MgAl₂ (100) [Cmcm], thickness t = 6.2 Å / EAM (force field) / surface energy 0.77 J m⁻²